| formula | symmetry | functional | g(E<sub>F</sub>) [per eV per atom] |
|---|---|---|---|
| MnCaNaBr<sub>6</sub> | P312, No. 149 | r2SCAN+U+rVV10 | 0.74 |
| Pd<sub>6</sub>Mg<sub>2</sub>B | Fm-3m, No. 225 | r2SCAN meta-GGA | 0.25 |
| IrPuRbO<sub>6</sub> | C2/m, No. 12 | r2SCAN+U | 0.12 |
| CaGeSi | P2/m, No. 10 | r2SCAN meta-GGA | 0.17 |
| WTi<sub>2</sub>Zr | P4/mmm, No. 123 | r2SCAN meta-GGA | 1.58 |
| ScMn<sub>3</sub>Mg<sub>2</sub>S<sub>8</sub> | C2/m, No. 12 | r2SCAN meta-GGA | 0.19 |
| Al<sub>7</sub>Ga<sub>4</sub>La<sub>3</sub> | C2/m, No. 12 | r2SCAN meta-GGA | 0.26 |
| Sc4Ta2C3S3 | C2/c | r2SCAN meta-GGA | 0.37 |
| Pt<sub>15</sub>Pd<sub>4</sub>Rh | P4/mmm, No. 123 | r2SCAN meta-GGA | 1.51 |
| SnAuYCa | F-43m, No. 216 | r2SCAN meta-GGA | 0.31 |
| USi<sub>3</sub> | Pm-3m, No. 221 | r2SCAN meta-GGA | 0.46 |
| AuCu3-type Pb<sub>3</sub>Pu | - | r2SCAN meta-GGA | 1.18 |